With hybrid DFT (HSE06), we obtain for monoclinic BaCa₄TeSe₄ in C2/m, no. 12 an energy of mixing from BaCa4Te5 and BaCa4Se5 in the C2/m structure of 8.608 meV/atom.